DFT results

## SnPd6Mg5 (space group Cmmm)
r2SCAN results
reflectance (450 nm): 39 %
reflectance (550 nm): 58 %
reflectance (633 nm): 71 %
reflectance (650 nm): 74 %

## Ca6Zn5Ge (space group Cmmm)
r2SCAN results
reflectance (450 nm): 55 %
reflectance (550 nm): 55 %
reflectance (633 nm): 60 %
reflectance (650 nm): 61 %

## AlVMn2 (space group P4/mmm)
r2SCAN results
reflectance (450 nm): 52 %
reflectance (550 nm): 47 %
reflectance (633 nm): 45 %
reflectance (650 nm): 46 %

## Au2La (space group P6/mmm)
r2SCAN results
reflectance (450 nm): 48 %
reflectance (550 nm): 47 %
reflectance (633 nm): 64 %
reflectance (650 nm): 67 %

## Mn2YbSb2 (space group P-3m1)
r2SCAN+rVV10 results
reflectance (450 nm): 42 %
reflectance (550 nm): 39 %
reflectance (633 nm): 39 %
reflectance (650 nm): 38 %

## ScMgPd2 (space group P4/mmm)
r2SCAN results
reflectance (450 nm): 37 %
reflectance (550 nm): 54 %
reflectance (633 nm): 57 %
reflectance (650 nm): 58 %

## AlFe2Y (space group Pmma)
r2SCAN results
reflectance (450 nm): 52 %
reflectance (550 nm): 52 %
reflectance (633 nm): 53 %
reflectance (650 nm): 54 %

## CuEuAs (space group P63/mmc)
r2SCAN results
reflectance (450 nm): 46 %
reflectance (550 nm): 44 %
reflectance (633 nm): 41 %
reflectance (650 nm): 41 %

## GaAu6Y (space group C2/m)
r2SCAN results
reflectance (450 nm): 57 %
reflectance (550 nm): 65 %
reflectance (633 nm): 70 %
reflectance (650 nm): 70 %

## Ag5Ca6Sb (space group Immm)
r2SCAN results
reflectance (450 nm): 51 %
reflectance (550 nm): 53 %
reflectance (633 nm): 54 %
reflectance (650 nm): 54 %

## PdCa2BaO5 (space group Immm)
r2SCAN results
reflectance (450 nm): 21 %
reflectance (550 nm): 15 %
reflectance (633 nm): 19 %
reflectance (650 nm): 21 %

## In2Pt4Pd3 (space group C2/m)
r2SCAN results
reflectance (450 nm): 58 %
reflectance (550 nm): 65 %
reflectance (633 nm): 67 %
reflectance (650 nm): 67 %

## Zn3Rh2Sr (space group P6/mmm)
r2SCAN results
reflectance (450 nm): 46 %
reflectance (550 nm): 44 %
reflectance (633 nm): 50 %
reflectance (650 nm): 51 %

## Ca3AuSn3Ge2 (space group P-62m)
r2SCAN results
reflectance (450 nm): 57 %
reflectance (550 nm): 56 %
reflectance (633 nm): 56 %
reflectance (650 nm): 56 %

## Zn2Rh3Mo (space group P4/mmm)
r2SCAN results
reflectance (450 nm): 56 %
reflectance (550 nm): 63 %
reflectance (633 nm): 63 %
reflectance (650 nm): 63 %

## Al7AuSr2 (space group P4mm)
r2SCAN results
reflectance (450 nm): 59 %
reflectance (550 nm): 60 %
reflectance (633 nm): 60 %
reflectance (650 nm): 60 %

## LaMg5Cu2 (space group Immm)
r2SCAN results
reflectance (450 nm): 57 %
reflectance (550 nm): 72 %
reflectance (633 nm): 74 %
reflectance (650 nm): 74 %

## AlNiZr2 (space group P-1)
r2SCAN results
reflectance (450 nm): 50 %
reflectance (550 nm): 53 %
reflectance (633 nm): 58 %
reflectance (650 nm): 58 %

## Y2PdAg (space group P21/m)
r2SCAN results
reflectance (450 nm): 43 %
reflectance (550 nm): 53 %
reflectance (633 nm): 55 %
reflectance (650 nm): 56 %

## Al2Au3Y (space group Cmmm)
r2SCAN results
reflectance (450 nm): 51 %
reflectance (550 nm): 48 %
reflectance (633 nm): 51 %
reflectance (650 nm): 52 %

## La8GeSe7 (space group Fm-3m)
r2SCAN+rVV10 results
reflectance (450 nm): 18 %
reflectance (550 nm): 25 %
reflectance (633 nm): 25 %
reflectance (650 nm): 25 %

## SnRhHf (space group P-62c)
r2SCAN results
reflectance (450 nm): 50 %
reflectance (550 nm): 51 %
reflectance (633 nm): 51 %
reflectance (650 nm): 51 %

## PdRhSi (space group F-43m)
r2SCAN results
reflectance (450 nm): 45 %
reflectance (550 nm): 59 %
reflectance (633 nm): 58 %
reflectance (650 nm): 58 %

## In8Ir4Sr (space group I4/mmm)
r2SCAN results
reflectance (450 nm): 35 %
reflectance (550 nm): 45 %
reflectance (633 nm): 52 %
reflectance (650 nm): 55 %

## CoLaN (space group P42/mmc)
r2SCAN results
reflectance (450 nm): 39 %
reflectance (550 nm): 40 %
reflectance (633 nm): 44 %
reflectance (650 nm): 46 %

## Pt3PdSe8 (space group R-3m)
r2SCAN+rVV10 results
reflectance (450 nm): 48 %
reflectance (550 nm): 48 %
reflectance (633 nm): 46 %
reflectance (650 nm): 46 %

## Al3W2V4C3 (space group C2/c)
r2SCAN results
reflectance (450 nm): 48 %
reflectance (550 nm): 39 %
reflectance (633 nm): 45 %
reflectance (650 nm): 47 %

## SrCu9Si4 (space group I4/mcm)
r2SCAN results
reflectance (450 nm): 55 %
reflectance (550 nm): 59 %
reflectance (633 nm): 57 %
reflectance (650 nm): 56 %

## AlMg22La6 (space group Fm-3m)
r2SCAN results
reflectance (450 nm): 60 %
reflectance (550 nm): 69 %
reflectance (633 nm): 73 %
reflectance (650 nm): 73 %

## Bi2In3Ca (space group C2/c)
r2SCAN+rVV10 results
reflectance (450 nm): 72 %
reflectance (550 nm): 74 %
reflectance (633 nm): 75 %
reflectance (650 nm): 75 %

## Co2CaC2 (space group I4/mmm)
r2SCAN results
reflectance (450 nm): 44 %
reflectance (550 nm): 50 %
reflectance (633 nm): 49 %
reflectance (650 nm): 49 %

## AgPt2B (space group Cmcm)
r2SCAN results
reflectance (450 nm): 55 %
reflectance (550 nm): 55 %
reflectance (633 nm): 58 %
reflectance (650 nm): 58 %